Simulation summary

Within r2SCAN+U+rVV10, VTl2Cl5F (I4mm, no. 107) is found to have a unit cell volume (Z = 2) of 436.9 Å³. Within r2SCAN, Zn2CuPd (P4/mmm, no. 123) is found to have a unit cell volume (Z = 1) of 53.16 Å³. β-brass (ZnCu) was studied in HSEsol, where its cell volume equals 24.92 Å³, its number of formula units Z equals 1 and its volume per atom equals 12.46 Å³. CuNa2SbTe3 (P2_13, no. 198) was studied in r2SCAN+rVV10, where its unit cell volume equals 841.1 Å³ and its number of formula units Z equals 4. Within r2SCAN, LiBaIrH6 (F-43m) is found to have a conventional cell volume of 454.3 Å³, a number of atoms in the cell of 36 and a volume per atom of 12.62 Å³. rock-salt ZnO was studied in PBEsol, where its unit-cell volume equals 78.08 Å³, its number of atoms in the cell equals 8 and its volume per atom equals 9.761 Å³. Within HISS, Al3Ga2ZnTa6 (C2, no. 5) is found to have a volume of the conventional unit cell of 387.9 Å³ and a number of atoms in the cell of 24. Within r2SCAN, Al2InN3 (P3m1, no. 156) is found to have a cell volume V (6 atoms) of 72.34 Å³.